Calculated properties

Task: estimate the r²SCAN+rVV10 result for BaGeF6 (space group R-3m).
Answer: volume of the unit cell (hexagonal axes) 325.0 Å³, number of formula units Z 3 and volume per atom 13.54 Å³

Task: estimate the DFT (r2SCAN) result for Zn4SnSiO8 (space group I-4, No. 82).
Answer: unit cell volume 347.0 Å³, number of atoms in the cell 28 and volume per atom 12.39 Å³

Task: estimate the DFT (r2SCAN) result for Ba3NbO6 (space group P1, No. 1).
Answer: unit cell volume 175.0 Å³ and number of formula units Z 1

Task: estimate the r²SCAN+SOC result for In5AsSb4 (space group R3m).
Answer: volume of the unit cell (hexagonal axes) 1015 Å³, number of formula units Z 3 and volume per atom 33.84 Å³

Q: What does DFT (r2SCAN) give for InGaSb (space group P63/mmc, No. 194)?
A: The volume of the conventional unit cell is 146.3 Å³ and the number of formula units Z is 2.

Task: estimate the hybrid DFT (HSE06) result for Na2HgTe2 (space group I4/mmm, No. 139).
Answer: unit cell volume 372.4 Å³, number of atoms in the cell 10 and volume per atom 37.24 Å³

Task: estimate the r²SCAN+rVV10 result for MnNi4 (space group Cmmm, No. 65).
Answer: unit-cell volume (20 atoms) 218.4 Å³

Q: What does DFT (r2SCAN) give for Co2NiAl5 (space group I4mm, No. 107)?
A: The cell volume is 197.4 Å³, the number of atoms in the cell is 16 and the volume per atom is 12.34 Å³.